Simulation summary

1. trigonal YF₃ (yttrium fluoride) in P31c, #159: r²SCAN0 total magnetic moment per formula unit 0.00 μB
2. rhombohedral CaNi₄O₈ (calcium nickel oxide) in R-3m, #166: v2-sregTM (remark: other calculations of this phase find no net moment) net magnetic moment 1.92 μB per formula unit
3. MoFeCuZn in P4mm: PBE (remark: another spin order may be lower) total magnetic moment per formula unit 2.38 μB
4. hexagonal MoWSe₂S₂ in P-6m2, #187: HSE06+D3 magnetic moment per formula unit 0.00 μB
5. orthorhombic TcAl₂ intermetallic in Fddd, #70: r²SCAN total magnetic moment 0.79 μB/formula unit
6. Hf4MoTe4 in I4/m: r²SCAN net moment 0.00 μB/formula unit
7. TiTa4N6 in P6322: r²SCAN total magnetic moment 0.00 μB/formula unit
8. monoclinic Sr₂RuSnO₆ (strontium ruthenium tin oxide) in C2/m, #12: PBEsol (remark: another spin order may be lower) net magnetic moment 2.00 μB/formula unit
9. monoclinic Ba₂Zr₃S₈ (barium zirconium sulfide) in C2/m, #12: r²SCAN magnetic moment 0.00 μB per formula unit
10. CoCu2In2 in P3m1: BLYP (remark: doubtful; another spin order may be lower) total spin moment 0.84 μB/formula unit
11. trigonal Tl₂PbF₆ (thallium lead fluoride) in P-3m1, #164: r²SCAN+rVV10 total magnetic moment per formula unit 0.00 μB
12. triclinic CrTiO₅ (chromium titanium oxide) in P-1, #2: r²SCAN+rVV10 net moment per formula unit 0.00 μB